InNbO$_{3}$ (R$\bar{3}$) / vdW-DF-cx / density: 5.02 g/cm³